## Ho2Te4O11 (C2/c), at 300 K
r²SCAN results
frequency at 50% cumulative lattice thermal conductivity for 100 nm grains: 49 1/cm
frequency at 90% cumulative lattice thermal conductivity for 100 nm grains: 188 1/cm

## rhombohedral Sc$_{2}$CF$_{2}$ (R-3m), temp. 600 K
r2SCAN+rVV10 results
frequency at 50% cumulative lattice thermal conductivity for 100 nm grains: 137 1/cm
frequency at 90% cumulative lattice thermal conductivity for 100 nm grains: 295 1/cm

## monoclinic manganese thiochromite (C2/m), temp. 300 K
r²SCAN results
frequency at 50% cumulative lattice thermal conductivity for 100 nm grains: 93 1/cm
frequency at 90% cumulative lattice thermal conductivity for 100 nm grains: 204 1/cm

## trigonal Sr$_{2}$Bi$_{2}$Se$_{5}$ (P-3m1), temp. 300 K
r2SCAN+rVV10 results
frequency at 50% cumulative lattice thermal conductivity for 100 nm grains: 49 1/cm
frequency at 90% cumulative lattice thermal conductivity for 100 nm grains: 129 1/cm

## rhombohedral CrP$_{2}$Se$_{6}$ (R3), temp. 300 K
r2SCAN+rVV10 results
frequency at 50% cumulative lattice thermal conductivity for 100 nm grains: 42 1/cm
frequency at 90% cumulative lattice thermal conductivity for 100 nm grains: 107 1/cm

## monoclinic Na$_{3}$Cd$_{2}$SbO$_{6}$ (C2/m), temp. 300 K
r²SCAN results
frequency at 50% cumulative lattice thermal conductivity for 100 nm grains: 71 1/cm
frequency at 90% cumulative lattice thermal conductivity for 100 nm grains: 187 1/cm

## BaGa2B2O7 (Cmcm), at 300 K
r²SCAN results
frequency at 50% cumulative lattice thermal conductivity for 100 nm grains: 70 1/cm
frequency at 90% cumulative lattice thermal conductivity for 100 nm grains: 242 1/cm

## hexagonal Cs$_{2}$Ni$_{3}$S$_{4}$ (P6$_{3}$/mmc), temp. 300 K
r2SCAN+rVV10 results
frequency at 50% cumulative lattice thermal conductivity for 100 nm grains: 49 1/cm
frequency at 90% cumulative lattice thermal conductivity for 100 nm grains: 170 1/cm

## orthorhombic lithium disilicate (Pbcn), temp. 600 K
r²SCAN results
frequency at 50% cumulative lattice thermal conductivity for 100 nm grains: 103 1/cm
frequency at 90% cumulative lattice thermal conductivity for 100 nm grains: 436 1/cm

## tetragonal strontium chromate (I4$_{1}$/a), temp. 600 K
r²SCAN results
frequency at 50% cumulative lattice thermal conductivity for 100 nm grains: 74 1/cm
frequency at 90% cumulative lattice thermal conductivity for 100 nm grains: 388 1/cm

## orthorhombic Pr$_{2}$Cu$_{2}$O$_{5}$ (Pbam), temp. 300 K
r²SCAN results
frequency at 50% cumulative lattice thermal conductivity for 100 nm grains: 76 1/cm
frequency at 90% cumulative lattice thermal conductivity for 100 nm grains: 306 1/cm

## Y2MnO4(AsO4) (I-4m2), at 600 K
r2SCAN+U results
frequency at 50% cumulative lattice thermal conductivity for 100 nm grains: 88 1/cm
frequency at 90% cumulative lattice thermal conductivity for 100 nm grains: 211 1/cm

## monoclinic YSbSe$_{3}$ (P2$_{1}$/m), temp. 300 K
r2SCAN+rVV10 results
frequency at 50% cumulative lattice thermal conductivity for 100 nm grains: 44 1/cm
frequency at 90% cumulative lattice thermal conductivity for 100 nm grains: 111 1/cm

## tetragonal ordered ZnSn$_{0.5}$Ge$_{0.5}$P$_{2}$ (I-4), temp. 300 K
r²SCAN results
frequency at 50% cumulative lattice thermal conductivity for 100 nm grains: 73 1/cm
frequency at 90% cumulative lattice thermal conductivity for 100 nm grains: 144 1/cm

## rhombohedral BiGa$_{3}$(BO$_{3}$)$_{4}$ (R32), temp. 600 K
r²SCAN results
frequency at 50% cumulative lattice thermal conductivity for 100 nm grains: 91 1/cm
frequency at 90% cumulative lattice thermal conductivity for 100 nm grains: 295 1/cm

## trigonal HfSeS (P3m1), temp. 600 K
r2SCAN+rVV10 results
frequency at 50% cumulative lattice thermal conductivity for 100 nm grains: 64 1/cm
frequency at 90% cumulative lattice thermal conductivity for 100 nm grains: 114 1/cm

## chalcopyrite ZnGeSb$_{2}$ (I-42d), temp. 600 K
r2SCAN+rVV10 results
frequency at 50% cumulative lattice thermal conductivity for 100 nm grains: 51 1/cm
frequency at 90% cumulative lattice thermal conductivity for 100 nm grains: 105 1/cm

## tetragonal BaLa$_{2}$ZnS$_{5}$ (I4/mcm), temp. 300 K
r²SCAN results
frequency at 50% cumulative lattice thermal conductivity for 100 nm grains: 48 1/cm
frequency at 90% cumulative lattice thermal conductivity for 100 nm grains: 152 1/cm

## Sr2MnS3 (Pnma), at 300 K
r²SCAN results
frequency at 50% cumulative lattice thermal conductivity for 100 nm grains: 61 1/cm
frequency at 90% cumulative lattice thermal conductivity for 100 nm grains: 133 1/cm

## SnSiS3 (P21/c), at 300 K
r2SCAN+rVV10 results
frequency at 50% cumulative lattice thermal conductivity for 100 nm grains: 38 1/cm
frequency at 90% cumulative lattice thermal conductivity for 100 nm grains: 460 1/cm

## orthorhombic LaZrO$_{2}$N (Pnma), temp. 600 K
r²SCAN results
frequency at 50% cumulative lattice thermal conductivity for 100 nm grains: 77 1/cm
frequency at 90% cumulative lattice thermal conductivity for 100 nm grains: 377 1/cm

## monoclinic Sr$_{5}$P$_{8}$ (C2/m), temp. 600 K
r2SCAN+rVV10 results
frequency at 50% cumulative lattice thermal conductivity for 100 nm grains: 66 1/cm
frequency at 90% cumulative lattice thermal conductivity for 100 nm grains: 131 1/cm

## Rb4CuSi2O7 (P-1), at 300 K
r²SCAN results
frequency at 50% cumulative lattice thermal conductivity for 100 nm grains: 69 1/cm
frequency at 90% cumulative lattice thermal conductivity for 100 nm grains: 463 1/cm

## orthorhombic SrNbO$_{3}$ (Pnma), temp. 300 K
r²SCAN results
frequency at 50% cumulative lattice thermal conductivity for 100 nm grains: 161 1/cm
frequency at 90% cumulative lattice thermal conductivity for 100 nm grains: 405 1/cm